Compound, Symmetry, Case, Functional, Remark, Result
cubic Ga8As7N, #216, -, r2SCAN + SOC, "The undoped crystal's own electrons and holes change the coefficient by 10 μV/K or more up to 10²⁰ per cm³ at 300 K, up to 10²⁰ at 600 K and up to 10²⁰ at 900 K, and the second set's often at heavier doping and lower temperature too. Those values, of which some even have their sign reversed, hang on the overlap, and on giving electrons and holes the same relaxation time. r2SCAN can close a real gap. HSE06 gives these bands no gap", undoped Seebeck coefficient with scattering by density of states (300 K) -62 μV/K; undoped Seebeck coefficient with scattering by density of states (600 K) -91 μV/K; undoped Seebeck coefficient with scattering by density of states (900 K) -90 μV/K
amorphous Al76Si24 oxide, -, -, r2SCAN with HSE06's shift, a learned potential made the glass, theoretical Tauc gap 5.829 eV; refractive index at 633 nm 1.644
rhombohedral InMg16La2, #160, -, r2SCAN, -, field gradient Vzz (In) -6.80 ×10²¹ V/m²; field gradient's asymmetry (In) 0.00; quadrupole coupling size (In) 127 MHz; highest NQR line (In) 21.2 MHz
MnRh14Ir, P4/mmm, -, r2SCAN, -, field gradient Vzz (Mn) 0.76 ×10²¹ V/m²; field gradient's asymmetry (Mn) 0.00; quadrupole coupling size (Mn) 6.06 MHz; highest NQR line (Mn) 1.82 MHz
trigonal Fe3TiSi2, #164, -, HSE06, -, theoretical band gap 1.23 eV
tetragonal Sn3ZnNi12, #123, -, r2SCAN, -, resistivity times mean free path along worst axis 25.1 ×10⁻¹⁶ Ω m²; spin polarisation of current 23 %
trigonal ThK2I6, #162, -, r2SCAN+rVV10 shifted to the HSE06 gap, -, onset of direct absorption at 1 per μm 4.48 eV; theoretical onset above band gap 0.22 eV; onset of direct absorption at 10 per μm 4.54 eV; direct absorption at 589 nm 0.00 per μm; efficiency of an ideal solar cell 0.5 μm thick by direct absorption 0.0 %
monoclinic PdY6Se2S3, #12, -, r2SCAN, -, interband ε2 (0.5 eV) 55; interband ε2 (0.75 eV) 35; interband ε2 (1 eV) 27; interband ε2 (1.25 eV) 23; interband ε2 (1.5 eV) 14; interband ε2 (2 eV) 6.5
monoclinic Bi2CaSe4, #6, -, r2SCAN, -, energy of formation -0.93 eV/atom
orthorhombic WNb2O7F, #65, -, r2SCAN+U, -, "electrons per atom (filled shells, Nb 4d) 2.5; band centre from the Fermi level (filled shells, Nb 4d) -6.58 eV; electrons per atom (filled shells, W 5d) 3.1; band centre from the Fermi level (filled shells, W 5d) -6.52 eV; electrons per atom (filled shells, O 2p) 4.8; band centre from the Fermi level (filled shells, O 2p) -5.43 eV"
tetragonal Al5CuHf, #123, -, r2SCAN, -, "electrons per atom (filled shells, Hf 5d) 3.5; band centre from the Fermi level (filled shells, Hf 5d) -3.00 eV; electrons per atom (filled shells, Cu 3d) 9.7; band centre from the Fermi level (filled shells, Cu 3d) -4.91 eV; electrons per atom (filled shells, Al 3p) 2.2; band centre from the Fermi level (filled shells, Al 3p) -4.23 eV"
orthorhombic ordered Mg0.5Hg0.5Te, #31, -, GW (G0W0@r2SCAN), -, theoretical band gap 1.55 eV
triclinic Mg2Si2P2SbAs, #1, -, MACE-MPA-0+D3(BJ) (machine-learned potential), -, transverse speed of sound in a polycrystal 2.654 km/s; elastic Debye temperature 312.8 K
orthorhombic Ag2Pt, #63, -, r2SCAN, -, volume 16.6 Å³/atom
monoclinic CoAgSe4, #10, -, r2SCAN, "metallic, and in good metals electrons carry most of the heat", bulk over shear modulus 1.50; longitudinal sound speed 3.80 km/s; transverse sound speed 2.26 km/s; mean sound speed 2.50 km/s; Debye temperature 271 K; minimum lattice thermal conductivity 0.61 W/(m K)
tetragonal AmOBr, #129, at 600 kelvin, r2SCAN+rVV10, -, median speed (heat carriers along the worst direction) 0.84 km/s; median lifetime (heat carriers along the worst direction) 4.8 ps